Computed values

compound; symmetry; theory; result
In₄Al₂As₅Sb; Cm, No. 8; PBEsol; conventional cell volume (24 atoms) 652.4 Å³
TiAl₂B₆; R3̄m, No. 166; PBEsol; "conventional cell volume (hexagonal axes) 227.6 Å³; number of formula units Z 3"
TiVGe₄; F222, No. 22; SevenNet-l3i5 (machine-learned potential); "conventional cell volume 372.4 Å³; number of formula units Z 4; volume per atom 15.52 Å³"
VMoP2; Imm2; PBEsol; "conventional cell volume 108.1 Å³; number of formula units Z 2; volume per atom 13.51 Å³"